Calculated properties

According to LDA, MgCd₆Se₃Te₄ (space group R3m, rhombohedral) (remark: doubtful: the gap is so narrow that the bands may be crossed or inverted) has a theoretical minimum direct band gap of 0.076 eV. At the HSE06 level, Ga3In4As4Sb3 (space group R3m) (-1% biaxial strain in the (0001) plane) shows a theoretical minimum direct band gap of 0.465 eV. According to HSE06, HgBe3Te4 (space group Amm2) has a theoretical minimum direct band gap of 1.653 eV. At the evGW0@PBEsol level, CdGeCl₄ (space group C2/m, monoclinic) (using the CdGeBr₄ cell parameters) shows a theoretical minimum direct band gap of 5.241 eV.